Computed values

* Ca2Mg5Au3 [#36]: r2SCAN volume per atom 22.5 Å³ per atom
* Si2Te3S [Cm]: r2SCAN+rVV10 shifted to the HSE06 gap computed absorption onset relative to the band gap 0.69 eV, E_onset (direct absorption, α = 10/μm) 2.68 eV, direct absorption coefficient at 589 nm 1.2 per μm, theoretical maximum power conversion efficiency of a 0.5 μm thick solar cell from direct absorption 14.8 %